When Pd2PtAgB in P4/mmm is calculated with DFT (r2SCAN), the electrons per atom (filled shells, Pd 4d) is 9.3, the band centre from the Fermi level (filled shells, Pd 4d) is -3.02 eV, the electrons per atom (filled shells, Pt 5d) is 9.0, the band centre from the Fermi level (filled shells, Pt 5d) is -3.31 eV, the electrons per atom (filled shells, Ag 4d) is 9.9 and the band centre from the Fermi level (filled shells, Ag 4d) is -3.79 eV.
When Cs3Bi2ScS6 in C2/m is calculated with r2SCAN+rVV10, the electrons per atom (filled shells, S 3p) is 4.9 and the band centre from the valence band top (filled shells, S 3p) is -1.84 eV.
We ran DFT (r2SCAN) on RbHg(HF2)F4 in P-1 and found that its electrons per atom (filled shells, Rb 4p) is 6.0, its band centre from the valence band top (filled shells, Rb 4p) is -6.55 eV, its electrons per atom (filled shells, Hg 5d) is 9.1, its band centre from the valence band top (filled shells, Hg 5d) is -6.14 eV, its electrons per atom (filled shells, H 1s) is 0.3 and its band centre from the valence band top (filled shells, H 1s) is -4.86 eV.
When W9CoAl3C3 in P6_3/mmc is calculated with DFT (r2SCAN), the electrons per atom (filled shells, W 5d) is 4.9, the band centre from the Fermi level (filled shells, W 5d) is -3.47 eV, the electrons per atom (filled shells, Co 3d) is 7.9, the band centre from the Fermi level (filled shells, Co 3d) is -2.31 eV, the electrons per atom (filled shells, Al 3p) is 2.4 and the band centre from the Fermi level (filled shells, Al 3p) is -4.30 eV.
When CaLa5Ga6 in Cmmm is calculated with DFT (r2SCAN), the electrons per atom (filled shells, Ga 4p) is 2.0 and the band centre from the Fermi level (filled shells, Ga 4p) is -1.43 eV.
We ran DFT (r2SCAN) on Hf2PdGa2 in P4/mbm and found that its electrons per atom (filled shells, Ga 4p) is 2.4 and its band centre from the Fermi level (filled shells, Ga 4p) is -3.08 eV.
We ran r2SCAN+rVV10 on TlSrSeCl in R3m and found that its electrons per atom (filled shells, Tl 6s) is 1.9, its band centre from the valence band top (filled shells, Tl 6s) is -4.03 eV, its electrons per atom (filled shells, Tl 6p) is 1.0, its electrons per atom (filled shells, Se 4p) is 5.0, its band centre from the valence band top (filled shells, Se 4p) is -1.15 eV and its electrons per atom (filled shells, Cl 3p) is 5.7.
We ran DFT (r2SCAN) on Y6GeAs5 in C2/m and found that its electrons per atom (filled shells, Y 4d) is 1.9, its electrons per atom (filled shells, Ge 4s) is 1.4, its band centre from the Fermi level (filled shells, Ge 4s) is -7.46 eV, its electrons per atom (filled shells, Ge 4p) is 3.2, its band centre from the Fermi level (filled shells, Ge 4p) is -0.89 eV and its electrons per atom (filled shells, As 4s) is 1.5.
When FeNi3As2 in P-1 is calculated with DFT (r2SCAN), the electrons per atom (filled shells, Fe 3d) is 6.8, the band centre from the Fermi level (filled shells, Fe 3d) is -2.88 eV, the electrons per atom (filled shells, Ni 3d) is 8.9, the band centre from the Fermi level (filled shells, Ni 3d) is -2.05 eV, the electrons per atom (filled shells, As 4s) is 1.7 and the band centre from the Fermi level (filled shells, As 4s) is -12.38 eV.
When ZrGa6Al in Cmmm is calculated with DFT (r2SCAN), the electrons per atom (filled shells, Al 3p) is 1.9 and the band centre from the Fermi level (filled shells, Al 3p) is -4.33 eV.
We ran DFT (r2SCAN) on Gd3NiSi2 in Pnma and found that its electrons per atom (filled shells, Gd 5d) is 2.1, its band centre from the Fermi level (filled shells, Gd 5d) is -1.98 eV, its electrons per atom (filled shells, Gd 4f) is 7.0, its band centre from the Fermi level (filled shells, Gd 4f) is -5.07 eV, its electrons per atom (filled shells, Ni 3d) is 8.8 and its band centre from the Fermi level (filled shells, Ni 3d) is -1.99 eV.
When alpha-cristobalite germanium dioxide in P4_12_12 is calculated with DFT (r2SCAN), the electrons per atom (filled shells, Ge 4s) is 0.5, the band centre from the valence band top (filled shells, Ge 4s) is -7.19 eV, the electrons per atom (filled shells, Ge 4p) is 0.9, the band centre from the valence band top (filled shells, Ge 4p) is -3.75 eV, the electrons per atom (filled shells, O 2p) is 5.0 and the band centre from the valence band top (filled shells, O 2p) is -1.95 eV.